Computed values

| Formula | Space group | Method | Result |
|---|---|---|---|
| orthorhombic CaLaNi2Al4 | Amm2 | DFT-r2SCAN | Vzz at the Ca nucleus -3.08 ×10²¹ V/m²; ηQ(Ca) 0.76; Ca quadrupolar coupling constant CQ (absolute value) 3.04 MHz; highest-frequency Ca NQR line 0.611 MHz; Vzz at the La nucleus 12.9 ×10²¹ V/m²; ηQ(La) 0.88 |
| Cs2CO3 | P63/mmc | DFT-r2SCAN | Vzz at the C nucleus 3.08 ×10²¹ V/m²; ηQ(C) 0.00; Vzz at the O nucleus -12.0 ×10²¹ V/m²; ηQ(O) 0.96; O quadrupolar coupling constant CQ (absolute value) 7.42 MHz; highest-frequency O NQR line 1.98 MHz |
| TbPaSe4 | C2/m | r2SCAN+rVV10 | Vzz at the Pa nucleus 19.8 ×10²¹ V/m²; ηQ(Pa) 0.33 |
| Sc3Zr3RuBi2 | P-62m | DFT-r2SCAN | Vzz at the Sc nucleus -1.72 ×10²¹ V/m²; ηQ(Sc) 0.25; Sc quadrupolar coupling constant CQ (absolute value) 9.12 MHz; highest-frequency Sc NQR line 1.94 MHz; Vzz at the Zr nucleus 3.91 ×10²¹ V/m²; ηQ(Zr) 0.78 |